DFT results

When orthorhombic Hg4SSeTe2 (Amm2, no. 38) is calculated with r2SCAN, the volume of the conventional unit cell is 504.3 Å³ and the number of formula units Z is 2. When D022 Ga3Hf is calculated with r2SCAN, the volume of the conventional unit cell is 134.3 Å³ and the number of atoms in the cell is 8. We ran r2SCAN+U+rVV10 on monoclinic Fe2SrCl8 (C2/c, no. 15) and found that its volume of the conventional unit cell is 1222 Å³ and its number of atoms in the cell is 44. When BaGaBi (P3m1) is calculated with r2SCAN+rVV10, the volume of the conventional unit cell is 100.1 Å³ and the number of atoms in the cell is 3. When wurtzite aluminum arsenide is calculated with PET-OMAD-S (machine-learned potential), the volume of the conventional unit cell is 91.57 Å³ and the number of atoms in the cell is 4. When monoclinic TaRuHfO7 (Cc, no. 9) is calculated with r2SCAN+rVV10, the volume of the conventional unit cell (40 atoms) is 466.0 Å³. We ran r2SCAN+D3(BJ) on orthorhombic Bi2S2BrCl (Pmm2, no. 25) and found that its volume of the conventional unit cell is 174.9 Å³, its number of formula units Z is 1 and its volume per atom is 29.14 Å³. When orthorhombic Sn2Ag3Ni3 (Pmm2, no. 25) is calculated with PBEsol, the volume of the conventional unit cell (Z = 1) is 121.9 Å³. When rhombohedral Al3In4NP6 (R3m, no. 160) is calculated with PET-OMat-S (machine-learned potential), the volume of the conventional unit cell (hexagonal axes, 42 atoms) is 942.1 Å³ and the volume per atom is 22.43 Å³. We ran r2SCAN on tetragonal Zr4CaSr3O12 (P-42m, no. 111) and found that its volume of the conventional unit cell is 275.4 Å³, its number of formula units Z is 1 and its volume per atom is 13.77 Å³. We ran r2SCAN on orthorhombic RhNi6Cr2 (Fmmm, no. 69) and found that its volume of the conventional unit cell (Z = 4) is 410.8 Å³. When tetragonal InCa2 (I4/mmm, no. 139) is calculated with r2SCAN, the volume of the conventional unit cell (6 atoms) is 200.0 Å³. When monoclinic PbZnK2O4 (P2/m, no. 10) is calculated with SevenNet-l3i5 (machine-learned potential), the volume of the conventional unit cell is 119.6 Å³ and the number of atoms in the cell is 8. We ran r2SCAN on VCr2Mn (I4/mmm) and found that its volume of the conventional unit cell (Z = 4) is 211.4 Å³. We ran r2SCAN on orthorhombic Sn4O2IBrF2 (Pmna, no. 53) and found that its volume of the conventional unit cell is 426.6 Å³ and its number of formula units Z is 2. When rock-salt zirconium mononitride is calculated with r2SCAN, the volume of the conventional unit cell (Z = 4) is 96.15 Å³.